{"formula": "Sr2ZrTiO6", "sg": "P4/mmm, tetragonal", "xc": "MACE-MPA-0 (machine-learned potential)", "volume of the conventional unit cell (10 atoms) [Å³]": 134.9}
{"formula": "TiNb2Si3Ge3", "sg": "C2, monoclinic", "xc": "r²SCAN+SOC", "cell volume V [Å³]": 273.4, "number of formula units Z": 2}
{"formula": "NbP2", "sg": "C2/m, monoclinic", "xc": "PBEsol", "conventional cell volume (12 atoms) [Å³]": 187.2}
{"formula": "Sn4Te3S", "sg": "Cmc21, orthorhombic", "xc": "rev-vdW-DF2", "cell volume V [Å³]": 979.7, "number of atoms in the cell": 32}
{"formula": "Sr2MnHgO2Se2", "sg": "Cm, monoclinic", "xc": "PET-OMat-S (machine-learned potential)", "unit cell volume [Å³]": 374.5, "number of atoms in the cell": 16}
{"formula": "In6GaSbAs6", "sg": "R3m", "xc": "MACE-MPA-0 (machine-learned potential)", "volume of the conventional unit cell (hexagonal axes, 42 atoms) [Å³]": 1249}
{"formula": "Ga4Al2P3As3", "sg": "P-4m2", "xc": "PBEsol", "unit-cell volume [Å³]": 257.6, "number of formula units Z": 1, "volume per atom [Å³]": 21.46}
{"formula": "MnSc2O4", "sg": "Fd-3m, cubic", "xc": "HSE06", "volume of the conventional unit cell [Å³]": 688.8, "number of formula units Z": 8}